Simulation summary

r2SCAN+rVV10 predicts that Nb18.5Ti11.8O69.7 glass (remark: a learned potential made the glass) has a density of 4.30 g/cm³. r2SCAN+U predicts that CdNi2F6 (P42/mnm) has an energy above hull of 31 meV/atom and a density of 5.11 g/cm³. DFT (LDA) gives ZnNiC4N4 (P42/mcm) (at 9 GPa) a calculated band gap of 2.55 eV. DFT (r2SCAN) gives In2Ga3As2Bi3 (Imm2) (+0.75% biaxial strain in the (001) plane) a lattice constant a of 4.437 Å, a lattice constant b of 4.448 Å, a lattice constant c of 31.15 Å, a density of 6.568 g/cm³, a mean distance to the nearest neighbour of 2.674 Å and a shortest distance from In to its first shell of neighbours of 2.677 Å. DFT (r2SCAN) predicts that ScMoNi6 (Pmm2) has an energy of formation of -0.20 eV/atom. DFT (r2SCAN) gives LiScTe2 (P-3m1) a mean electron mass of 0.58 m_e. r2SCAN with HSE06 band edges gives S vacancy in CuZn2AlS4 (I-42m) a transition level above valence band (+2/0) of 0.91 eV, a transition level below conduction band (+2/0) of 2.18 eV, a transition level above valence band (0/-1) of 2.36 eV, a transition level below conduction band (0/-1) of 0.72 eV, a transition level above valence band (-1/-2) of 2.92 eV and a transition level below conduction band (-1/-2) of 0.16 eV. DFT (r2SCAN) gives CaAl2Sb2O7 (R32) (at 300 K) a lattice thermal conductivity of 5.1 W/(m K), an isotopically pure lattice thermal conductivity of 5.1 W/(m K), a lattice thermal conductivity in 100 nm grains of 3.3 W/(m K), a lattice thermal diffusivity of 2.5 mm²/s, an isochoric heat capacity of 2.01 MJ/(m³ K) and a heat capacity weighted anharmonic linewidth percent of frequency of 1.8. r2SCAN+rVV10 with HSE06 band edges gives NaCl (100) on top of Ag2ZnSnS4 (001) a valence offset (film less substrate) of -2.44 eV and a conduction offset (film less substrate) of 2.92 eV. DFT (r2SCAN) predicts that Co2VZr2 (Immm) has a nearest neighbours (V–Co) of 2.28 Å and a nearest neighbours (Zr–Co) of 2.77 Å. r2SCAN + SOC gives Sn2SrTe3 (P-3m1) a valence spin splitting of 0.00 meV, a valence spin splitting coefficient α of 0.00 eV Å, a conduction split off energy of 0.43 eV, a conduction spin splitting of 0.00 meV and a conduction spin splitting coefficient α of 0.00 eV Å. PET-OMat-S (machine-learned potential) gives Be3Hg2S4Se (R3m) an elastic constant C44 of 20.93 GPa, a Poisson's ratio (Hill average) of 0.327, a longitudinal speed of sound in a polycrystal of 4.183 km/s, a transverse speed of sound in a polycrystal of 2.120 km/s and an elastic Debye temperature of 263.8 K.